Calculated properties

Within r²SCAN+rVV10, La4RhPtTe2 (P2/m) is found to have a unit cell volume (Z = 1) of 242.5 Å³.